- PtTe2 on WSe2: r²SCAN+rVV10 with HSE06 band edges (remark: this method failed a lab check: barrier for holes) band offset VBM(bottom layer) − VBM(top layer) -0.651 eV
- Y<sub>3</sub>Mg<sub>3</sub>RhPt<sub>2</sub> (P-62m): r²SCAN Fermi-level density of states 0.60 per eV per atom
- Cs3Rb3TeSe5 (P31m), 1 + 1 superlattice: DFT-LDA (remark: doubtful) hole effective mass (harmonic mean over directions) 1.491 mₑ
- Ga<sub>2</sub>In<sub>2</sub>AsSb<sub>3</sub> (R3m): r²SCAN calculated density 5.506 g/cc, average nearest-neighbor distance ⟨d<sub>NN</sub>⟩ 2.665 Å, a 4.413 Å, lattice constant c 43.42 Å, mean distance d<sub>avg</sub> of the 4 nearest atoms from the In site 2.760 Å
- Mg<sub>3</sub>IrO<sub>6</sub> (R-3), at 300 K: r²SCAN κ<sub>L</sub>,a 5.6 W/(m·K), lattice thermal conductivity along the b axis 5.6 W/(m·K), c-axis lattice thermal conductivity 5.1 W/(m·K)
- YZrCo<sub>2</sub> (P4/mmm): GGA-PBEsol mean density of states in a window of roughly ±0.2 eV centred on E<sub>F</sub> 0.769 states/eV per atom, spin polarization near E<sub>F</sub> -6.82 %, Voigt–Reuss–Hill shear modulus 43.95 GPa, aggregate Young's modulus Y (VRH) 116.8 GPa, elastic modulus C<sub>11</sub> 183.1 GPa, elastic modulus C<sub>12</sub> 62.46 GPa
- In<sub>7</sub>AlP<sub>8</sub> (F-43m), indium vacancy, site 4a at 0 0 0: r²SCAN+rVV10 with HSE06 band edges (remark: further charges may be stable) zero-phonon transition energy for hole capture by the q = 0 defect 1.38 eV, E<sub>rel</sub> (h⁺ capture at q = 0) 0.24 eV, mean phonon energy ħω for hole capture at q = 0 23 meV, peak emission energy E<sub>em</sub> for hole capture at charge 0 (if radiative) 1.15 eV
- TiTaC<sub>2</sub> (P4/mmm), neutral carbon vacancy, site 1c at 0.5 0.5 0, C-rich: r²SCAN formation energy E<sub>f</sub> 0.66 eV
- Hf<sub>3</sub>VC<sub>2</sub>N<sub>2</sub> (P4mm): MACE-MPA-0 (machine-learned potential) lowest q = 0 optical phonon frequency ν<sub>opt</sub> (minus sign if imaginary) 78.80 cm-1
- In<sub>4</sub>PSb<sub>3</sub> (11-20) (R3m), 4.5 Å film: r²SCAN average nearest-neighbor distance ⟨d<sub>NN</sub>⟩ 2.682 Å, slab thickness d between the centres of the outermost atoms 3.083 Å, shortest interatomic distance 2.496 Å
- Sr<sub>3</sub>AsN (Pm-3m): diffusion Monte Carlo on cohesion (with LDA's fixed nodes) DMC atomization energy per atom 3.55 eV per atom
- barium zirconium borate (R-3): r²SCAN hole Fröhlich polaron binding energy 399 meV, binding energy E<sub>b</sub> of the Frohlich electron polaron 273 meV
- SnGa<sub>2</sub>GeP<sub>4</sub> (Fmm2): LAK (remark: doubtful: it includes the strain energy of another functional's geometry) E<sub>f</sub> -0.10 eV per atom
- NdNiC<sub>2</sub> (Amm2): r²SCAN (remark: metallic, and in good metals electrons carry most of the heat) Wiedemann–Franz electronic thermal conductivity at 300 K 11 W/(m·K), bulk modulus divided by modulus of rigidity 1.63, longitudinal sound velocity v<sub>L</sub> 6.26 km/s, transverse elastic wave velocity v<sub>t</sub> 3.64 km/s, average speed of sound 4.04 km/s, θ<sub>D</sub> 508 K, lower limit of lattice thermal conductivity 1.3 W/(m·K)
- strontium yttrium oxide (Cmcm), hydrogen interstitial defect: DD-RSH-CAM (+1/-1) level relative to the valence band maximum 5.09 eV, (+1/-1) level's depth below the conduction band minimum 1.08 eV
- trigonal lanthanum oxide (0001)/tetragonal Th<sub>2</sub>N<sub>2</sub>Te (101), coincidence cell 2: r²SCAN+rVV10 with HSE06 band edges band offset VBM(film) − VBM(substrate) -2.32 eV, band offset CBM(film) − CBM(substrate) 0.907 eV